Simulation summary

We ran r²SCAN with HSE06 band edges on an Al(Zn) center in BeZnSn2As4 [I-4] (in the growth limit that most favours this defect) and found that its energy of formation for net charge +1 with the electron chemical potential at the VBM is -0.37 eV and its energy of formation for net charge 0 with the electron chemical potential at the VBM is 0.78 eV.

We ran r²SCAN with HSE06 band edges on an O(N) center in Sr2VN3 [C2/c] (at (0.22, 0.34, 0.37), Wyckoff 8f, defect E_form minimized over allowed chemical potentials) (remark: further charges may be stable) and found that its energy of formation for net charge +1 with the electron chemical potential at the VBM is -1.61 eV.